Simulation summary

Task: estimate the r2SCAN+rVV10 result for Ba3InAs3 (Pnma).
Answer: energy above hull (E_hull) 0.0 meV per atom, cohesive energy 3.88 eV atom⁻¹ and ρ 5.36 g/cm3

Task: estimate the r²SCAN result for RaReO4 (I4_1/a).
Answer: energy above hull (E_hull) 0.0 meV per atom, cohesive energy 5.70 eV atom⁻¹, ρ 7.28 g/cm3 and formation energy with SOC -2.289 eV atom⁻¹

Q: What does r2SCAN+rVV10 give for Cs3UPu2S6 (C2/m)?
A: The energy above hull (E_hull) is 0.0 meV per atom, the cohesive energy is 4.75 eV atom⁻¹ and the ρ is 6.04 g/cm3.

Task: estimate the r²SCAN result for PbPuRuO6 (P-31c).
Answer: energy above hull (E_hull) 82 meV per atom, cohesive energy 5.13 eV atom⁻¹, ρ 7.97 g/cm3 and formation energy with SOC -1.841 eV atom⁻¹

Q: What does r2SCAN+rVV10 give for SrYAgTe3 (Cmcm)?
A: The energy above hull (E_hull) is 11 meV per atom, the cohesive energy is 4.25 eV atom⁻¹, the ρ is 6.04 g/cm3 and the formation energy with SOC is -1.412 eV atom⁻¹.

Task: estimate the r²SCAN result for MgCd2S3 (Cmc21).
Answer: energy above hull (E_hull) 8 meV per atom, cohesive energy 3.21 eV atom⁻¹ and ρ 3.91 g/cm3

Q: What does r2SCAN+rVV10 give for C8H9NO6 (Pc)?
A: The energy above hull (E_hull) is 186 meV per atom, the cohesive energy is 4.93 eV atom⁻¹ and the ρ is 1.59 g/cm3.

Q: What does r2SCAN+rVV10 give for ErH2Cl (P-3m1) (remark: 4f levels left out)?
A: The energy above hull (E_hull) is 0.0 meV per atom and the ρ is 6.15 g/cm3.